Calculated properties

With r²SCAN, we obtain for Ag2CdGeTe4 (I-4) a lattice thermal conductivity in its best direction at 300 K by the Boltzmann equation in r2SCAN of 1.12 W/(m K). Calculations on beryllium tungstate (BeWO4) (#141) (temperature: 300) with r²SCAN yield a lattice thermal conductivity in its best direction at 300 K by the Boltzmann equation in r2SCAN of 23.97 W/(m K), a mean lattice thermal conductivity with one isotope of each element at 300 K by the Boltzmann equation in r2SCAN of 22.82 W/(m K), a share of the heat-carrying phonons' scattering that is by four-phonon collisions at 300 K by the Boltzmann equation in r2SCAN of 2.5 %, a free path beyond which half of the heat is carried at 300 K by the Boltzmann equation in r2SCAN of 88.6 nm, a lattice thermal conductivity along a at 300 K by the Boltzmann equation in r2SCAN of 23.97 W/(m K) and a lattice thermal conductivity along b at 300 K by the Boltzmann equation in r2SCAN of 23.97 W/(m K). With r2SCAN+rVV10, we obtain for Ba2ZnP2 (Ibam) a lattice thermal conductivity in its best direction at 300 K by the Boltzmann equation in r2SCAN of 2.64 W/(m K). Calculations on Zn5Ga12O2N14 (#6) with r²SCAN yield a lattice thermal conductivity in its best direction at 300 K by the Boltzmann equation in r2SCAN of 53.79 W/(m K). Calculations on Cu3GaTe4 (#121) (temperature: 300) with r2SCAN+rVV10 (remark: without scattering by electrons; metallic, and in good metals electrons carry most of the heat; the lattice part leaves out scattering by electrons, so may be too high) yield a lattice thermal conductivity in its best direction at 300 K by the Boltzmann equation in r2SCAN of 12.80 W/(m K), a mean lattice thermal conductivity with one isotope of each element at 300 K by the Boltzmann equation in r2SCAN of 12.90 W/(m K), a lattice thermal conductivity along a at 300 K by the Boltzmann equation in r2SCAN of 12.80 W/(m K), a lattice thermal conductivity along b at 300 K by the Boltzmann equation in r2SCAN of 12.80 W/(m K) and a lattice thermal conductivity along c at 300 K by the Boltzmann equation in r2SCAN of 12.34 W/(m K). With r2SCAN+rVV10, we obtain for Ba4Bi2O (#107) a lattice thermal conductivity in its best direction at 300 K by the Boltzmann equation in r2SCAN of 1.61 W/(m K). With r²SCAN, we obtain for barium platinate (BaPtO3) (#62) (temperature: 300) a lattice thermal conductivity in its best direction at 300 K by the Boltzmann equation in r2SCAN of 26.24 W/(m K), a mean lattice thermal conductivity with one isotope of each element at 300 K by the Boltzmann equation in r2SCAN of 10.77 W/(m K), a share of the heat-carrying phonons' scattering that is by four-phonon collisions at 300 K by the Boltzmann equation in r2SCAN of 8.3 %, a free path beyond which half of the heat is carried at 300 K by the Boltzmann equation in r2SCAN of 29.2 nm, a lattice thermal conductivity along a at 300 K by the Boltzmann equation in r2SCAN of 26.24 W/(m K) and a lattice thermal conductivity along b at 300 K by the Boltzmann equation in r2SCAN of 2.64 W/(m K). With r²SCAN, we obtain for Er2Ti2O5S2 (#139) a lattice thermal conductivity in its best direction at 300 K by the Boltzmann equation in r2SCAN of 7.64 W/(m K). Experiment gives Lu2O3 (Ia-3) a thermal conductivity of 12.6 W/(m K) (single crystal, undoped). With r²SCAN, we obtain for cubic lutetium oxide (temperature: 300) a lattice thermal conductivity in its best direction at 300 K by the Boltzmann equation in r2SCAN of 13.79 W/(m K), a mean lattice thermal conductivity with one isotope of each element at 300 K by the Boltzmann equation in r2SCAN of 13.85 W/(m K), a share of the heat-carrying phonons' scattering that is by four-phonon collisions at 300 K by the Boltzmann equation in r2SCAN of 2.0 %, a free path beyond which half of the heat is carried at 300 K by the Boltzmann equation in r2SCAN of 157.7 nm, a lattice thermal conductivity along a at 300 K by the Boltzmann equation in r2SCAN of 13.79 W/(m K) and a lattice thermal conductivity along b at 300 K by the Boltzmann equation in r2SCAN of 13.79 W/(m K). With r²SCAN, we obtain for HfSnO4 (P2/c) (temperature: 300) a lattice thermal conductivity in its best direction at 300 K by the Boltzmann equation in r2SCAN of 18.12 W/(m K), a mean lattice thermal conductivity with one isotope of each element at 300 K by the Boltzmann equation in r2SCAN of 16.01 W/(m K), a share of the heat-carrying phonons' scattering that is by four-phonon collisions at 300 K by the Boltzmann equation in r2SCAN of 2.7 %, a free path beyond which half of the heat is carried at 300 K by the Boltzmann equation in r2SCAN of 74.3 nm, a lattice thermal conductivity along a at 300 K by the Boltzmann equation in r2SCAN of 16.76 W/(m K) and a lattice thermal conductivity along b at 300 K by the Boltzmann equation in r2SCAN of 12.79 W/(m K). With r²SCAN, we obtain for 3R-AgScO2 a lattice thermal conductivity in its best direction at 300 K by the Boltzmann equation in r2SCAN of 27.54 W/(m K) and a rise in the lattice thermal conductivity in r2SCAN at 300 K with one isotope of each element of 0.57 %. Calculations on chalcopyrite MgSiAs2 (I-42d) (temperature: 300) with r²SCAN yield a lattice thermal conductivity in its best direction at 300 K by the Boltzmann equation in r2SCAN of 21.49 W/(m K), a mean lattice thermal conductivity with one isotope of each element at 300 K by the Boltzmann equation in r2SCAN of 21.47 W/(m K), a share of the heat-carrying phonons' scattering that is by four-phonon collisions at 300 K by the Boltzmann equation in r2SCAN of 10.1 %, a free path beyond which half of the heat is carried at 300 K by the Boltzmann equation in r2SCAN of 232.3 nm, a lattice thermal conductivity along a at 300 K by the Boltzmann equation in r2SCAN of 21.10 W/(m K) and a lattice thermal conductivity along b at 300 K by the Boltzmann equation in r2SCAN of 21.10 W/(m K). With r²SCAN, we obtain for AgSbSe (Pnma) (temperature: 300) a lattice thermal conductivity in its best direction at 300 K by the Boltzmann equation in r2SCAN of 1.11 W/(m K), a mean lattice thermal conductivity with one isotope of each element at 300 K by the Boltzmann equation in r2SCAN of 0.83 W/(m K), a share of the heat-carrying phonons' scattering that is by four-phonon collisions at 300 K by the Boltzmann equation in r2SCAN of 34.4 %, a free path beyond which half of the heat is carried at 300 K by the Boltzmann equation in r2SCAN of 12.4 nm, a lattice thermal conductivity along a at 300 K by the Boltzmann equation in r2SCAN of 0.61 W/(m K) and a lattice thermal conductivity along b at 300 K by the Boltzmann equation in r2SCAN of 1.11 W/(m K). With r²SCAN, we obtain for Ba3Si2As4 (#15) a lattice thermal conductivity in its best direction at 300 K by the Boltzmann equation in r2SCAN of 1.40 W/(m K). Calculations on chalcopyrite BeSiAs2 (I-42d) with r2SCAN+rVV10 yield a lattice thermal conductivity in its best direction at 300 K by the Boltzmann equation in r2SCAN of 129.57 W/(m K). With r²SCAN, we obtain for CdSiAsP (#9) (temperature: 300) a lattice thermal conductivity in its best direction at 300 K by the Boltzmann equation in r2SCAN of 10.81 W/(m K), a mean lattice thermal conductivity with one isotope of each element at 300 K by the Boltzmann equation in r2SCAN of 10.40 W/(m K), a share of the heat-carrying phonons' scattering that is by four-phonon collisions at 300 K by the Boltzmann equation in r2SCAN of 10.1 %, a free path beyond which half of the heat is carried at 300 K by the Boltzmann equation in r2SCAN of 407.3 nm, a lattice thermal conductivity along a at 300 K by the Boltzmann equation in r2SCAN of 10.57 W/(m K) and a lattice thermal conductivity along b at 300 K by the Boltzmann equation in r2SCAN of 9.62 W/(m K). Calculations on ErBiO4 (#13) with r²SCAN yield a lattice thermal conductivity in its best direction at 300 K by the Boltzmann equation in r2SCAN of 3.43 W/(m K). Calculations on Zn2SiS4 (#82) (temperature: 300) with r²SCAN yield a lattice thermal conductivity in its best direction at 300 K by the Boltzmann equation in r2SCAN of 11.13 W/(m K), a mean lattice thermal conductivity with one isotope of each element at 300 K by the Boltzmann equation in r2SCAN of 11.14 W/(m K), a share of the heat-carrying phonons' scattering that is by four-phonon collisions at 300 K by the Boltzmann equation in r2SCAN of 6.0 %, a free path beyond which half of the heat is carried at 300 K by the Boltzmann equation in r2SCAN of 195.4 nm, a lattice thermal conductivity along a at 300 K by the Boltzmann equation in r2SCAN of 11.13 W/(m K) and a lattice thermal conductivity along b at 300 K by the Boltzmann equation in r2SCAN of 11.13 W/(m K). Calculations on ThRu2Os2As10P2 (#12) (temperature: 300) with r²SCAN yield a lattice thermal conductivity in its best direction at 300 K by the Boltzmann equation in r2SCAN of 5.87 W/(m K), a mean lattice thermal conductivity with one isotope of each element at 300 K by the Boltzmann equation in r2SCAN of 5.53 W/(m K), a share of the heat-carrying phonons' scattering that is by four-phonon collisions at 300 K by the Boltzmann equation in r2SCAN of 7.2 %, a free path beyond which half of the heat is carried at 300 K by the Boltzmann equation in r2SCAN of 27.6 nm, a lattice thermal conductivity along a at 300 K by the Boltzmann equation in r2SCAN of 5.39 W/(m K) and a lattice thermal conductivity along b at 300 K by the Boltzmann equation in r2SCAN of 5.87 W/(m K). With r2SCAN+rVV10, we obtain for Tl4Si2Te5Se (#4) (temperature: 300) a lattice thermal conductivity in its best direction at 300 K by the Boltzmann equation in r2SCAN of 0.27 W/(m K), a mean lattice thermal conductivity with one isotope of each element at 300 K by the Boltzmann equation in r2SCAN of 0.23 W/(m K), a share of the heat-carrying phonons' scattering that is by four-phonon collisions at 300 K by the Boltzmann equation in r2SCAN of 22.5 %, a free path beyond which half of the heat is carried at 300 K by the Boltzmann equation in r2SCAN of 10.0 nm, a lattice thermal conductivity along a at 300 K by the Boltzmann equation in r2SCAN of 0.26 W/(m K) and a lattice thermal conductivity along b at 300 K by the Boltzmann equation in r2SCAN of 0.19 W/(m K). Calculations on zinc-blende gallium antimonide with r2SCAN+rVV10 yield a lattice thermal conductivity in its best direction at 300 K by the Boltzmann equation in r2SCAN of 37.55 W/(m K). Calculations on La4Bi2Mn2O4Te (#139) (temperature: 300) with r²SCAN (remark: without scattering by spins) yield a lattice thermal conductivity in its best direction at 300 K by the Boltzmann equation in r2SCAN of 5.09 W/(m K), a mean lattice thermal conductivity with one isotope of each element at 300 K by the Boltzmann equation in r2SCAN of 3.93 W/(m K), a lattice thermal conductivity along a at 300 K by the Boltzmann equation in r2SCAN of 5.09 W/(m K), a lattice thermal conductivity along b at 300 K by the Boltzmann equation in r2SCAN of 5.09 W/(m K) and a lattice thermal conductivity along c at 300 K by the Boltzmann equation in r2SCAN of 1.54 W/(m K). Calculations on BeGaBO4 (#148) with r²SCAN yield a lattice thermal conductivity in its best direction at 300 K by the Boltzmann equation in r2SCAN of 16.84 W/(m K) and a ratio of the lattice thermal conductivity to the linear expansion at 300 K in r2SCAN of 4.50 MW/m. With r2SCAN+rVV10, we obtain for MgCd2Te3 (#44) (temperature: 300, grain: 20) a lattice thermal conductivity in its best direction at 300 K by the Boltzmann equation in r2SCAN of 4.61 W/(m K), a mean lattice thermal conductivity with one isotope of each element at 300 K by the Boltzmann equation in r2SCAN of 4.31 W/(m K), a share of the heat-carrying phonons' scattering that is by four-phonon collisions at 300 K by the Boltzmann equation in r2SCAN of 26.2 %, a free path beyond which half of the heat is carried at 300 K by the Boltzmann equation in r2SCAN of 163.8 nm, a lattice thermal conductivity along a at 300 K by the Boltzmann equation in r2SCAN of 4.61 W/(m K) and a lattice thermal conductivity along b at 300 K by the Boltzmann equation in r2SCAN of 3.98 W/(m K).